Calculated properties

DFT-LDA gives titanium monosilicide (P4/nmm, no. 129) a cell volume V of 57.88 Å³ and a number of formula units Z of 2. r2SCAN+rVV10 gives BaTeSe4 (C2/c, no. 15) a unit cell volume of 744.7 Å³ and a number of atoms in the cell of 24. GFN1-xTB (tight binding) gives InGa2BN4 (P3m1, no. 156) a volume of the conventional unit cell (Z = 1) of 95.95 Å³. r2SCAN meta-GGA gives HfZr5GaSb2 (Amm2) a volume of the conventional unit cell (Z = 2) of 393.6 Å³. optB86b-vdW predicts that GeAs4Se7 (P-3m1) has a unit-cell volume (12 atoms) of 275.0 Å³. DFT (PBEsol) gives SrOsF6 (R-3m, no. 166) a conventional cell volume (hexagonal axes) of 320.0 Å³, a number of formula units Z of 3 and a volume per atom of 13.34 Å³. r2SCAN meta-GGA gives RbGdTe4 (P4/nbm, no. 125) a unit-cell volume (12 atoms) of 436.6 Å³. DFT (PBEsol) predicts that NaClF2 (R-3m, no. 166) has a cell volume V (hexagonal axes, 12 atoms) of 189.3 Å³. PBE+D3 gives boron phosphide (P63/mmc, no. 194) a unit cell volume of 40.31 Å³ and a number of formula units Z of 2. r2SCAN meta-GGA gives Nb5V3Pd (Imm2) a cell volume (18 atoms) of 289.8 Å³ and a volume per atom of 16.10 Å³. r2SCAN meta-GGA predicts that CaLaGa3OS6 (P21, no. 4) has a unit cell volume (24 atoms) of 527.0 Å³ and a volume per atom of 21.96 Å³. r2SCAN meta-GGA predicts that GeSi2O2 (P42/mnm, no. 136) has a unit-cell volume (20 atoms) of 359.4 Å³. r2SCAN meta-GGA gives indium(III) hydroxide (R-3, no. 148) a unit cell volume (hexagonal axes, Z = 12) of 761.9 Å³. r2SCAN meta-GGA predicts that IrZn2 (P-62m, no. 189) has a volume of the unit cell (9 atoms) of 128.3 Å³. r2SCAN meta-GGA gives U2Cr2C3 (C2/m, no. 12) a cell volume (14 atoms) of 169.0 Å³. rev-vdW-DF2 predicts that TaPbC2 (P3m1, no. 156) has a cell volume V (Z = 4) of 269.8 Å³.